Calculated properties

r2SCAN + spin-orbit coupling run on TeSe5 in C2, holes (remark: The undoped crystal's own electrons and holes change the coefficient by 10 μV/K or more up to 10¹⁸ per cm³ at 900 K, and the second set's often at heavier doping and lower temperature too. Those values hang on the gap, and on giving electrons and holes the same relaxation time. r2SCAN usually makes a gap too narrow. HSE06 gives these bands a gap of 1.30 eV) finished: 300 K Seebeck coefficient when doped to 1e+18 carriers per cubic centimeter = 578 uV/K, 300 K Seebeck coefficient when doped to 1e+19 carriers per cubic centimeter = 384 uV/K, 300 K Seebeck coefficient when doped to 1e+20 carriers per cubic centimeter = 210 uV/K, 300 K Seebeck coefficient when doped to 1e+21 carriers per cubic centimeter = 55 uV/K
DFT-HSE06 run on barium ruthenium tantalum oxide (Ba3Ru2TaO9) in P6_3/mmc finished: largest unsigned sphere-projected magnetic moment among ruthenium sites = 0.82 μB, largest unsigned sphere-projected magnetic moment among oxygen sites = 0.10 μB
DFT-r2SCAN run on titanium chromium arsenide (TiCrAs) in P-62m, (20-21) surface plane finished: surface formation energy = 1.45 J/m2
DFT-r2SCAN run on LaCu2Si in R-3m finished: La 5d contribution to N(EF) in states per eV per La atom = 1.49, La 4f contribution to N(EF) in states per eV per La atom = 0.090, Cu 3d contribution to N(EF) in states per eV per Cu atom = 0.10, Si 3p contribution to N(EF) in states per eV per Si atom = 0.36
HSE06+D3 run on monoclinic benzene (C6H6) in P2_1/c, 2 GPa finished: computed Eg = 5.09 eV
DFT-r2SCAN run on calcium manganese nitride (Ca3Mn3N5) in P-1 finished: me* (DOS) = 4.4 m_e, effective density of states in the conduction band at 300 K = 2.3e+20 per cm³, gap to the next-higher conduction band in the same spin channel = 0.06 eV, hole effective mass = 4.4 m_e, valence band DOS mass = 4.4 m_e, 300 K effective density of valence-band states NV = 2.3e+20 per cm³
DFT-r2SCAN run on LaPt3P in P4mm finished: density of states at the Fermi energy = 0.54 per eV per atom
DFT-r2SCAN run on Re3B on GaN(10-10) finished: interface energy per unit area = 2.85 J/m2
DFT-HSE06 run on lithium ytterbium selenide (LiYbSe2) in R-3m finished: elastic stiffness c13 = 20.34 GPa, elastic stiffness c33 = 72.69 GPa, elastic stiffness c44 = 20.38 GPa, Poisson's ratio (Voigt–Reuss–Hill average) = 0.239, longitudinal sound speed in the polycrystalline material = 3.655 km s⁻¹, isotropic aggregate VS = 2.140 km s⁻¹
r2SCAN with HSE06 band edges run on Cd4OS3 in Pmn2_1, sulfur-site nitrogen, site 4b, x/a = 0.25, y/b = 0.33, z/c = 0.11 finished: (0/-) acceptor level above the valence band = 0.94 eV, (0/-) acceptor level below the conduction band = 0.83 eV
DFT-r2SCAN run on dysprosium silver selenide (DyAgSe2) in P2_12_12_1 finished: formation energy = -1.43 eV atom⁻¹
DFT-r2SCAN run on ZnInON in Pmc2_1, temp. 300 K finished: upper cut-off frequency enclosing 50% of the integrated spectral thermal conductivity κ(ω) = 51 cm⁻¹, upper cut-off frequency enclosing 90% of the integrated spectral thermal conductivity κ(ω) = 130 cm⁻¹